Calculated properties

ScGaN2 (space group C2/m) by r2SCAN -> V/N 10 Å³/atom